tetragonal rubidium potassium rhodium fluoride Rb$_2$KRhF$_6$ (I4/m) / r2SCAN / distance between the nearest rhodium and fluorine atoms: 1.98 Å / distance between the nearest potassium and fluorine atoms: 2.50 Å / distance between the nearest rubidium and fluorine atoms: 2.91 Å
monoclinic KCmGeS$_4$ (P2$_1$) / r²SCAN+rVV10 / distance between the nearest germanium and sulfur atoms: 2.18 Å / minimum Cm–S interatomic distance: 2.83 Å / distance between the nearest potassium and sulfur atoms: 3.18 Å
YPdAl3 (P21/m) / r2SCAN / distance between the nearest palladium and aluminum atoms: 2.46 Å / distance between the nearest yttrium and aluminum atoms: 3.08 Å
tetragonal yttrium ruthenium iridium boride YRuIrB$_2$ (I-4m2) / r2SCAN / distance between the nearest iridium and boron atoms: 2.12 Å / distance between the nearest ruthenium and boron atoms: 2.12 Å / distance between the nearest yttrium and ruthenium atoms: 3.06 Å
hexagonal RbBrF$_2$ (P6$_3$/mmc) / r2SCAN / distance between the nearest bromine and fluorine atoms: 1.98 Å / distance between the nearest rubidium and fluorine atoms: 2.83 Å
C5H7N5O2S (P21/c) / r²SCAN+rVV10 / distance between the nearest carbon and hydrogen atoms: 1.08 Å / N–N nearest-neighbor distance: 1.12 Å / distance between the nearest carbon and nitrogen atoms: 1.31 Å / distance between the nearest oxygen and sulfur atoms: 1.42 Å
RbLaMnS3 (Cmcm) / r²SCAN+rVV10 / distance between the nearest manganese and sulfur atoms: 2.35 Å / distance between the nearest lanthanum and sulfur atoms: 2.88 Å / distance between the nearest rubidium and sulfur atoms: 3.40 Å
Ca₂ScRuO₆ (P2₁/c) / r2SCAN / distance between the nearest ruthenium and oxygen atoms: 1.95 Å / distance between the nearest scandium and oxygen atoms: 2.08 Å / distance between the nearest calcium and oxygen atoms: 2.33 Å
orthorhombic intermetallic TiNb$_2$Ir$_5$ (Pbam) / r2SCAN / distance between the nearest niobium and iridium atoms: 2.68 Å / distance between the nearest titanium and iridium atoms: 2.68 Å
MgHfNiPt (F-43m) / r2SCAN / distance between the nearest hafnium and platinum atoms: 2.74 Å / distance between the nearest magnesium and nickel atoms: 2.74 Å
rhombohedral intermetallic Sc$_4$RhZn$_2$Al (R-3m) / r2SCAN / distance between the nearest scandium and rhodium atoms: 2.73 Å / distance between the nearest scandium and zinc atoms: 2.80 Å / distance between the nearest scandium and aluminum atoms: 2.92 Å
orthorhombic thallium plutonium tungsten oxide TlPuWO$_6$ (Imma) / r²SCAN+U / distance between the nearest tungsten and oxygen atoms: 1.91 Å / distance between the nearest plutonium and oxygen atoms: 2.12 Å / distance between the nearest thallium and oxygen atoms: 2.71 Å
monoclinic intermetallic Mg$_8$PtZn$_2$ (C2/m) / r2SCAN / distance between the nearest magnesium and platinum atoms: 2.67 Å / distance between the nearest magnesium and zinc atoms: 2.76 Å
AgCuIrF6 (P42nm) / r2SCAN / distance between the nearest iridium and fluorine atoms: 1.98 Å / distance between the nearest copper and fluorine atoms: 2.02 Å / distance between the nearest silver and fluorine atoms: 2.26 Å
Ti3PdC (Cmcm) / r2SCAN / distance between the nearest titanium and carbon atoms: 2.10 Å / distance between the nearest titanium and palladium atoms: 2.66 Å
orthorhombic intermetallic SrCaCuGa (Amm2) / r2SCAN / distance between the nearest copper and gallium atoms: 2.40 Å / distance between the nearest calcium and gallium atoms: 3.08 Å / distance between the nearest strontium and copper atoms: 3.13 Å